| crystal | space group | method | remark | result |
|---|---|---|---|---|
| cubic perovskite potassium trifluoronickelate | - | PBEsol+U | not the ground state | cell volume (5 atoms) 64.16 Å³; volume per atom 12.83 Å³ |
| TiGe2N4 | R-3, no. 148 | r2SCAN meta-GGA | - | cell volume (hexagonal axes, 126 atoms) 1628 Å³ |